DFT results

Task: estimate the HSE06+SOC result for the GaP1−xSbx (x = 0.3125)–GaAs heterointerface grown on GaAs(001).
Answer: valence band step from the second layer to the first layer 0.169 eV, calculated bandgap of the first layer 1.456 eV and calculated bandgap of the second layer 1.304 eV

Task: estimate the a dielectric-dependent hybrid+SOC result for the LaxY1−xScO3 (x = 0.5)–NaxAg1−xNbO3 (x = 0.5) heterointerface grown on Na0.5Ag0.5NbO3(001).
Answer: valence band step from the second layer to the first layer -0.610 eV, calculated bandgap of the first layer 6.368 eV and calculated bandgap of the second layer 2.486 eV

Q: What does HSE06+SOC give for ZnS0.1875Se0.8125/Ge on Ge(110)?
A: The valence band step from the second layer to the first layer is -1.618 eV, the calculated bandgap of the first layer is 2.360 eV and the calculated bandgap of the second layer is 0.716 eV.

Task: estimate the a dielectric-dependent hybrid+SOC result for the CaxPb1−xTiO3 (x = 0.5)–KTaxSb1−xO3 (x = 0.25) heterointerface grown on KTa0.25Sb0.75O3(001).
Answer: valence band step from the second layer to the first layer 1.787 eV, calculated bandgap of the first layer 2.334 eV and calculated bandgap of the second layer 3.131 eV

Q: What does HSE06+SOC give for the Ge–In0.3125Al0.6875As0.375P0.625 heterointerface grown on GaAs(110)?
A: The valence band step from the second layer to the first layer is 1.23 eV, the calculated bandgap of the first layer is 0.711 eV and the calculated bandgap of the second layer is 2.00 eV.

Task: estimate the HSE06+SOC result for the GaAs1−xSbx (x = 0.375)–AlAs1−xSbx (x = 0.1875) heterointerface grown on AlAs0.8125Sb0.1875(001).
Answer: valence band step from the second layer to the first layer 0.728 eV, calculated bandgap of the first layer 0.806 eV and calculated bandgap of the second layer 1.65 eV

Q: What does HSE06+SOC give for the MgS0.125Se0.8125Te0.0625–InP heterointerface grown on InP(110)?
A: The valence band step from the second layer to the first layer is -1.066 eV, the calculated bandgap of the first layer is 3.199 eV and the calculated bandgap of the second layer is 1.384 eV.

Q: What does HSE06+SOC give for In0.125Ga0.875N/In0.0625Al0.1875Ga0.75N on In0.125Ga0.875N(0001) (remark: this method failed a lab check: barrier for holes)?
A: The valence band step from the second layer to the first layer is 0.182 eV.

Q: What does HSE06+SOC give for GaP0.75Sb0.25/Al0.625Ga0.375As on Al0.625Ga0.375As(001)?
A: The valence band step from the second layer to the first layer is 0.441 eV, the calculated bandgap of the first layer is 1.449 eV and the calculated bandgap of the second layer is 1.969 eV.

Q: What does HSE06+SOC give for Mg0.25Zn0.75O/ZnO on ZnO(0001) (remark: this method failed a lab check: barrier for holes)?
A: The valence band step from the second layer to the first layer is -0.203 eV.

Q: What does HSE06+SOC give for the AlxGa1−xAs (x = 0.6875)–Ge heterointerface grown on Ge(110)?
A: The valence band step from the second layer to the first layer is -1.043 eV, the calculated bandgap of the first layer is 1.948 eV and the calculated bandgap of the second layer is 0.716 eV.

Q: What does a dielectric-dependent hybrid+SOC give for the BaxSr1−xZrO3 (x = 0.5)–SrZrO3 heterointerface grown on Ba0.5Sr0.5ZrO3(001)?
A: The valence band step from the second layer to the first layer is 0.097 eV, the calculated bandgap of the first layer is 5.496 eV and the calculated bandgap of the second layer is 5.891 eV.

Task: estimate the a dielectric-dependent hybrid+SOC result for the CaxPb1−xHfO3 (x = 0.5)–PbSnO3 heterointerface grown on Ca0.5Pb0.5HfO3(001).
Answer: valence band step from the second layer to the first layer 0.442 eV, calculated bandgap of the first layer 4.387 eV and calculated bandgap of the second layer 3.009 eV

Task: estimate the a dielectric-dependent hybrid+SOC result for the LaYO3–LaLuO3 heterointerface grown on LaLuO3(001).
Answer: valence band step from the second layer to the first layer -0.418 eV, calculated bandgap of the first layer 6.912 eV and calculated bandgap of the second layer 6.562 eV

Q: What does HSE06+SOC give for the Si1−xSnx (x = 0.125)–Si heterointerface grown on Si0.875Sn0.125(001)?
A: The valence band step from the second layer to the first layer is 0.162 eV, the calculated bandgap of the first layer is 0.829 eV and the calculated bandgap of the second layer is 0.708 eV.

Q: What does HSE06+SOC give for Si0.0625Ge0.9375/Si0.53125Ge0.375Sn0.09375 on Ge(001)?
A: The valence band step from the second layer to the first layer is 0.233 eV, the calculated bandgap of the first layer is 0.760 eV and the calculated bandgap of the second layer is 0.744 eV.

Task: estimate the a dielectric-dependent hybrid+SOC result for the KTaO3–LaAlxSc1−xO3 (x = 0.5) heterointerface grown on SrTiO3(001).
Answer: valence band step from the second layer to the first layer -0.127 eV, calculated bandgap of the first layer 3.85 eV and calculated bandgap of the second layer 6.46 eV

Task: estimate the a dielectric-dependent hybrid+SOC result for KTaO3/KNbO3 on SrZrO3(001).
Answer: valence band step from the second layer to the first layer -0.209 eV, calculated bandgap of the first layer 3.53 eV and calculated bandgap of the second layer 2.67 eV

Task: estimate the HSE06+SOC result for the GaAs–MgS1−xSex (x = 0.1875) heterointerface grown on GaAs(110).
Answer: valence band step from the second layer to the first layer 2.33 eV, calculated bandgap of the first layer 1.30 eV and calculated bandgap of the second layer 4.12 eV

Task: estimate the HSE06+SOC result for the AlN–AlxGa1−xN (x = 0.875) heterointerface grown on AlN(10−10) (remark: this method failed a lab check: barrier for holes).
Answer: valence band step from the second layer to the first layer -0.103 eV

Task: estimate the HSE06+SOC result for the CdS0.25Se0.3125Te0.4375–GaSb heterointerface grown on GaSb(110).
Answer: valence band step from the second layer to the first layer -1.05 eV, calculated bandgap of the first layer 1.22 eV and calculated bandgap of the second layer 0.593 eV

Q: What does a dielectric-dependent hybrid+SOC give for β-Al1.5In0.25Ga0.25O3/β-Al1.25Ga0.75O3 on β-Al1.25Ga0.75O3(001) (remark: this method failed a lab check: barrier for holes)?
A: The valence band step from the second layer to the first layer is -0.018 eV.

Task: estimate the a dielectric-dependent hybrid+SOC result for the PbHfO3–SrxPb1−xHfO3 (x = 0.5) heterointerface grown on KTa0.75Nb0.25O3(001).
Answer: valence band step from the second layer to the first layer 0.0583 eV, calculated bandgap of the first layer 3.05 eV and calculated bandgap of the second layer 3.88 eV

Task: estimate the a dielectric-dependent hybrid+SOC result for KTa0.75Nb0.25O3/PbHfO3 on KTa0.75Nb0.25O3(001).
Answer: valence band step from the second layer to the first layer -0.816 eV, calculated bandgap of the first layer 3.45 eV and calculated bandgap of the second layer 3.05 eV

Task: estimate the HSE06+SOC result for the Ge–In0.4375Ga0.5625As0.125P0.875 heterointerface grown on Ge(110).
Answer: valence band step from the second layer to the first layer 0.921 eV, calculated bandgap of the first layer 0.716 eV and calculated bandgap of the second layer 1.815 eV

Q: What does HSE06+SOC give for the InP–Zn0.5625Mg0.4375S0.4375Te0.5625 heterointerface grown on InP(110)?
A: The valence band step from the second layer to the first layer is 0.219 eV, the calculated bandgap of the first layer is 1.384 eV and the calculated bandgap of the second layer is 2.311 eV.

Q: What does a dielectric-dependent hybrid+SOC give for the KSbO3–NaNbO3 heterointerface grown on NaNbO3(001)?
A: The valence band step from the second layer to the first layer is -0.398 eV, the calculated bandgap of the first layer is 1.745 eV and the calculated bandgap of the second layer is 3.531 eV.

Q: What does a dielectric-dependent hybrid+SOC give for the KxNa1−xNbO3 (x = 0.5)–BaHfxTi1−xO3 (x = 0.75) heterointerface grown on PrScO3(001)?
A: The valence band step from the second layer to the first layer is 0.447 eV, the calculated bandgap of the first layer is 2.875 eV and the calculated bandgap of the second layer is 4.534 eV.

Task: estimate the a dielectric-dependent hybrid+SOC result for the SrxCa1−xHfO3 (x = 0.5)–KNbO3 heterointerface grown on Sr0.5Ca0.5HfO3(001).
Answer: valence band step from the second layer to the first layer -0.617 eV, calculated bandgap of the first layer 6.492 eV and calculated bandgap of the second layer 2.819 eV

Q: What does a dielectric-dependent hybrid+SOC give for the SrSnO3–Ba0.5Pb0.5Hf0.75Sn0.25O3 heterointerface grown on Ba0.5Pb0.5Hf0.75Sn0.25O3(001)?
A: The valence band step from the second layer to the first layer is -0.788 eV, the calculated bandgap of the first layer is 3.918 eV and the calculated bandgap of the second layer is 4.521 eV.

Task: estimate the HSE06+SOC result for Al0.375Ga0.625As/Zn0.375Mg0.625S on Ge(110).
Answer: valence band step from the second layer to the first layer 2.014 eV, calculated bandgap of the first layer 1.813 eV and calculated bandgap of the second layer 3.757 eV

Task: estimate the a dielectric-dependent hybrid+SOC result for the BaTiO3–KNbO3 heterointerface grown on Ba0.5Pb0.5Sn0.5Ti0.5O3(001).
Answer: valence band step from the second layer to the first layer 0.034 eV, calculated bandgap of the first layer 3.131 eV and calculated bandgap of the second layer 2.825 eV